With the RPA on parting layers (on PBEsol's orbitals, with r2SCAN+rVV10's spacing and relaxation), we obtain for Cs2Sn(NH2)6 (space group P-3, #147) an exfoliation energy by the RPA of 13.8 meV/Å².